Calculated properties

Task: estimate the DFT (PBEsol) result for B1 CdSe.
Answer: mean linear thermal expansion coefficient at 300 K 20.80 10⁻⁶/K, mean Grüneisen parameter at 300 K 2.471, heat capacity at constant pressure at 300 K 51.40 J/(mol K) and entropy at 298.15 K 90.44 J/(mol K)
When CdSe (P63mc) is measured, the linear thermal expansion coefficient is 3.8 10⁻⁶/K (300 K). When CdSe (wurtzite, P63mc) is measured, the heat capacity is 48.8 J/(mol K) (298 K). When CdSe (α, P63mc) is measured, the standard entropy is 86.3 J/(mol K) (298.15 K, emf).

Task: estimate the DFT (r2SCAN) result for La4Sn2Si (space group C2/m).
Answer: energy above hull 63 meV/atom, cohesive energy 4.66 eV/atom, states at Fermi level 0.48 per eV per atom, unenhanced Sommerfeld coefficient 7.91 mJ/(mol K²), density 6.03 g/cm³ and formation energy with spin-orbit coupling -0.814 eV/atom

Task: estimate the DFT (r2SCAN) result for Ba2YTaO6 (space group I4/m, no. 87).
Answer: vibrational entropy (50 K) 26 J/(mol K), vibrational entropy (100 K) 84 J/(mol K), vibrational entropy (200 K) 185 J/(mol K), vibrational entropy (298 K) 262 J/(mol K), vibrational entropy (600 K) 419 J/(mol K) and vibrational entropy (1000 K) 543 J/(mol K)

Q: What does DFT (r2SCAN) give for Mg5Cu2Ga5 (space group C2/m, no. 12)?
A: The energy above hull is 62 meV/atom, the cohesive energy is 2.68 eV/atom, the states at Fermi level is 0.30 per eV per atom, the unenhanced Sommerfeld coefficient is 8.4 mJ/(mol K²) and the density is 4.70 g/cm³.

Q: What does DFT (r2SCAN) give for Mg2HfO4 (space group Fd-3m, no. 227)?
A: The vibrational entropy (50 K) is 5.6 J/(mol K), the vibrational entropy (100 K) is 23.8 J/(mol K), the vibrational entropy (200 K) is 73.5 J/(mol K), the vibrational entropy (298 K) is 119.7 J/(mol K), the vibrational entropy (600 K) is 224.0 J/(mol K) and the vibrational entropy (1000 K) is 308.7 J/(mol K).

Task: estimate the DFT (r2SCAN) result for DyCu4Au (space group F-43m) (remark: 4f levels left out).
Answer: energy above hull 0.0 meV/atom, states at Fermi level 0.52 per eV per atom, unenhanced Sommerfeld coefficient 7.38 mJ/(mol K²), density 11.63 g/cm³ and formation energy with spin-orbit coupling -0.371 eV/atom

Task: estimate the r²SCAN+rVV10 result for 42.9Ta2O5-57.1ZrO2 glass (mol%) (remark: a learned potential made the glass).
Answer: vibrational entropy at 300 K 2.37 k_B per atom and zero-point energy 70.6 meV/atom

Task: estimate the DFT (r2SCAN) result for MnNi3 (space group R-3m, no. 166).
Answer: energy above hull 24 meV/atom, cohesive energy 4.48 eV/atom, states at Fermi level 0.65 per eV per atom, unenhanced Sommerfeld coefficient 6.16 mJ/(mol K²) and density 8.58 g/cm³

Task: estimate the DFT (r2SCAN) result for Sc2Ni3Ga5 (space group Cmc21, no. 36).
Answer: energy above hull 50 meV/atom, cohesive energy 4.20 eV/atom, states at Fermi level 0.40 per eV per atom, unenhanced Sommerfeld coefficient 9.5 mJ/(mol K²) and density 6.85 g/cm³

Q: What does PET-MAD, harmonic, at constant volume, on a structure that the potential relaxed and DFT didn't give for Ba2PtSiO6 (space group Ima2, no. 46)?
A: The harmonic heat capacity at 298 K by a learned potential is 188 J/(mol K).

Q: What does DFT (r2SCAN) give for AgScSeS (space group R3m, no. 160)?
A: The isochoric heat capacity (50 K) is 35.2 J/(mol K), the isochoric heat capacity (100 K) is 64.4 J/(mol K), the isochoric heat capacity (200 K) is 87.2 J/(mol K), the isochoric heat capacity (298 K) is 93.6 J/(mol K), the isochoric heat capacity (600 K) is 98.0 J/(mol K) and the isochoric heat capacity (1000 K) is 99.2 J/(mol K).

Q: What does PBEsol+DMFT give for Ta2NiAs (space group P21/m, no. 11)?
A: The electronic heat capacity coefficient γ is 4.812 mJ/(mol K²).